According to DFT-PBEsol, WNi8 (I4/mmm) has a ΔHf of -0.08 eV/atom.
At the DFT-r2SCAN level, ZnNa2Ge2Se6 (I4/mcm, tetragonal) shows a ΔHf of -0.74 eV/atom.
According to r²SCAN+U, Fe2TmO4 (C2/m, monoclinic) has a ΔHf of -2.45 eV/atom.
According to DFT-r2SCAN, YNi6Pd6 (Immm) has a ΔHf of -0.23 eV/atom.
According to optB88-vdW, Co3V (P6_3/mmc, hexagonal) has a ΔHf of -0.20 eV/atom.
At the MS2 level, Ga2CuAgS2Te2 (C2, monoclinic) (remark: doubtful: it includes the strain energy of another functional's geometry) shows a ΔHf of -0.33 eV/atom.
According to DFT-r2SCAN, In3Au3AgPd2 (P-62m, hexagonal) has a ΔHf of -0.24 eV/atom.
According to r²SCAN+SOC, Pt2ZrS2Se4 (C2/m, monoclinic) (remark: doubtful: it includes the strain energy of another functional's geometry) has a ΔHf of -0.83 eV/atom.
At the r²SCAN+rVV10 level, ordered FrBr0.5Cl3.5 (I4/mmm, tetragonal) shows a ΔHf of -1.05 eV/atom.
At the DFT (LDA) level, ZrScP2 (R-3m, rhombohedral) (remark: doubtful: it includes the strain energy of another functional's geometry) shows a ΔHf of -1.53 eV/atom.
At the DFT-HSE06 level, Sn2SrSe4 (Fdd2, orthorhombic) (remark: it relaxed far from the starting structure) shows a ΔHf of -0.92 eV/atom.
At the r²SCAN+U level, Tl2Ba5Mn5S12O48 (P1, triclinic) shows a ΔHf of -2.05 eV/atom.